1. Sc5As2Te4 (space group P2/m): r²SCAN magnetic moment per atom 0.0 μ_B/atom